Calculated properties

MoCa$_{2}$N$_{3}$ [P$\bar{1}$], temperature: 300 K; r²SCAN; cubic forces at classical thermal displacements percent of harmonic 14; four phonon percent of heat carrying phonons scattering 11; tunnelling percent of conductivity 12
NaMnF4 [P21/c], at 300 K; r2SCAN+U; cubic forces at classical thermal displacements percent of harmonic 19; four phonon percent of heat carrying phonons scattering 20; tunnelling percent of conductivity 16
CuCrSe2 [R3m], at 300 K; r²SCAN; cubic forces at classical thermal displacements percent of harmonic 21; four phonon percent of heat carrying phonons scattering 12; tunnelling percent of conductivity 5
MnGeB$_{2}$O$_{6}$ [R$\bar{3}$], temperature: 300 K; r2SCAN+U; cubic forces at classical thermal displacements percent of harmonic 12; four phonon percent of heat carrying phonons scattering 5; tunnelling percent of conductivity 2
ZnBaO$_{2}$ [Pnma], temperature: 300 K; r²SCAN; cubic forces at classical thermal displacements percent of harmonic 22; four phonon percent of heat carrying phonons scattering 8; tunnelling percent of conductivity 8
beta-RuP$_{4}$, temperature: 600 K; r²SCAN; cubic forces at classical thermal displacements percent of harmonic 16; four phonon percent of heat carrying phonons scattering 4; tunnelling percent of conductivity 2
ZrHfSi$_{2}$O$_{8}$ [I$\bar{4}$m2], temperature: 600 K; r²SCAN; cubic forces at classical thermal displacements percent of harmonic 17; four phonon percent of heat carrying phonons scattering 7; tunnelling percent of conductivity 7
Zn$_{2}$Ba$_{3}$P$_{4}$ [C2/m], temperature: 600 K; r2SCAN+rVV10; cubic forces at classical thermal displacements percent of harmonic 29; four phonon percent of heat carrying phonons scattering 11; tunnelling percent of conductivity 12
CuKSe [P6$_{3}$/mmc], temperature: 300 K; r²SCAN; cubic forces at classical thermal displacements percent of harmonic 27; four phonon percent of heat carrying phonons scattering 13; tunnelling percent of conductivity 3
OsSbSe [P21/c], at 600 K; r²SCAN; cubic forces at classical thermal displacements percent of harmonic 16; four phonon percent of heat carrying phonons scattering 5; tunnelling percent of conductivity 1
PtSiSb [P2$_{1}$/c], temperature: 600 K; r²SCAN; cubic forces at classical thermal displacements percent of harmonic 20; four phonon percent of heat carrying phonons scattering 7; tunnelling percent of conductivity 1
MnZn$_{4}$Te$_{5}$ [I$\bar{4}$], temperature: 300 K; r2SCAN+rVV10; cubic forces at classical thermal displacements percent of harmonic 22; four phonon percent of heat carrying phonons scattering 21; tunnelling percent of conductivity 1